First-principles data

Compound; Functional; Remark; Zero-frequency dielectric constant
amorphous Si0.48Al0.4Ca0.12O1.417N0.175; r2SCAN; a learned potential made the glass; 7.066
amorphous Si0.79B0.21O0.889N0.671; r2SCAN; a learned potential made the glass; 5.26
amorphous Sb39Se27S34; r2SCAN+rVV10; a learned potential made the glass; 24.9
amorphous Ta23Nb5Te72 oxide; r2SCAN; a learned potential made the glass; 24.2
amorphous 79.5SiO2·17.5La2O3·3P2O5; r2SCAN; a learned potential made the glass; 9.129
amorphous Si55Mg40Y5 oxide; r2SCAN; a learned potential made the glass; 6.912
amorphous Zr0.65Al0.35O0.912N0.608; r2SCAN; a learned potential made the glass; 23.335
amorphous Ti85Nb9Pb6 oxide; r2SCAN; a learned potential made the glass; 31.3
amorphous 70.7HfO2·20.7TiO2·8.7La2O3; r2SCAN; a learned potential made the glass; 20.3
amorphous 78Al2O3·15Ta2O5·7La2O3; r2SCAN; a learned potential made the glass; 11.859
amorphous 29Al2O3·42.6SrO·28.4HfO2; r2SCAN; a learned potential made the glass; 11.617
amorphous Ge10As17Se73; r2SCAN; a learned potential made the glass; 9.123
amorphous Si0.9Mg0.1O1.267N0.422; r2SCAN; a learned potential made the glass; 5.37
amorphous Ge44S56; r2SCAN; a learned potential made the glass; 12.623
amorphous Ti57Ta23Pb12Si8 oxide; r2SCAN; a learned potential made the glass; 24.081
amorphous 86HfO2·14SiO2; r2SCAN; a learned potential made the glass; 15.9